Calculated properties

* ErBi2O4Cl (#123), oxygen-on-chlorine antisite defect (O(Cl)), under the most favorable growth conditions for the defect: r²SCAN with HSE06 band edges E_form (E_F at midgap) 1.35 eV
* SrAg2Al3 (P6/mmm), (10-11) surface, ending in half a plane of Al over Ag: DFT (r2SCAN) E_vac − E_F 4.0 eV
* YbCeSe3 (#63), (100) surface plane, d_slab = 4.0 Å: BEEF-vdW (remark: 4f levels left out) VBM depth below vacuum 6.0 eV
* BaCaZnBi2 (#36), (001) in-plane biaxial strain of +1%: HSE12 theoretical band gap E_g 0.5 eV
* Ca3In2O6 (#139): DFT (PBEsol) (remark: doubtful: two programs disagree under PBEsol) optical birefringence (extraordinary minus ordinary) -0.066
* wadeite-type Rb2TiSi3O9, (10-12) surface plane, outermost layer O (out of SiO), subsurface O (out of RbO), O, Rb (out of RbO), O, Si, Si (out of SiO) and Rb: DFT (r2SCAN) out-of-plane displacement of outer oxygen atoms (positive away from the slab centre) 0.17 angstrom
* LaSnSbO6 (#162): hybrid DFT (HSE06) theoretical band gap E_g 3.6 eV
* SrRh2(P2O7)2 (P-1), at 600 K: DFT (r2SCAN) third-order force as a percentage of the second-order force for classical thermal displacements 18, percentage contribution of four-phonon processes to the scattering of heat-carrying phonons 30, coherences' conductivity κ_C as a percentage of total lattice thermal conductivity 35
* dichromium nitride (#141): DFT (r2SCAN) V_zz at the Cr nucleus -5.44 ×10²¹ V/m², EFG asymmetry (Cr) 0.04, magnitude of the Cr quadrupole coupling constant 19.7 MHz, highest nuclear quadrupole resonance frequency of chromium 9.87 MHz, V_zz at the N nucleus 1.02 ×10²¹ V/m², EFG asymmetry (N) 0.00
* KGeO6I (#149): hybrid DFT (HSE06) ΔE_f -1.1 eV per atom
* Mg2VAu8 (#12): DFT (r2SCAN) V_zz at the Mg nucleus 0.49 ×10²¹ V/m², magnitude of the Mg quadrupole coupling constant 2.37 MHz, highest nuclear quadrupole resonance frequency of magnesium 0.711 MHz
* SrV2(P2O7)2 (#2), neutral vacant oxygen site (Va(O)), under O-rich conditions, 2i site with fractional coordinates 0.2, 0.44, 0.65: r²SCAN+U net moment change 0.0 Bohr magnetons
* Ni3Cr(PO4)4 (#6): r²SCAN+U bare plasma frequency ω_pl 0.37 eV, Fermi-surface rms average of v_F 0.92 ×10⁵ m/s, ρ_0 × λ 376 ×10⁻¹⁶ Ω m², minimum plasma frequency 0.21 eV, maximum Drude plasma frequency 0.50 eV, ρλ along the most favorable axis 224 ×10⁻¹⁶ Ω m²
* α-cesium bifluoride (#140): DFT (r2SCAN) Cs RMS displacement per axis at 298 K 0.172 angstrom, H RMS displacement per axis at 298 K 0.196 angstrom, F RMS displacement per axis at 298 K 0.201 angstrom
* HfSn2S4Se2 (Cm), +2.4% biaxial strain in the (001) plane, other dimensions held: PBEsol0 theoretical band gap E_g 1.8 eV
* Tl3Mn2Br8 (#12): r²SCAN+U+rVV10 average Bader charge of Tl 0.76 e, average Bader charge of Mn 1.32 e, average Bader charge of Br -0.61 e